formula, symmetry, method, result
CsRbMg2F6, Fm-3m, r2SCAN meta-GGA, density 4.51 g/cm³; energy above competing phases 34 meV/atom; cohesive energy 4.49 eV/atom
LaNiAs, P63/mmc, DFT (PBE), density 7.27 g/cm³; energy above competing phases -28 meV/atom; cohesive energy 5.06 eV/atom; states at Fermi level 0.33 per eV per atom
Ta7B4C4, Immm, r²SCAN+rVV10, density 14.03 g/cm³; energy above competing phases -15 meV/atom; cohesive energy 8.42 eV/atom; states at Fermi level 0.17 per eV per atom
Na2AlF5, P4/mmm, r²SCAN+rVV10, density 2.70 g/cm³; cohesive energy 4.70 eV/atom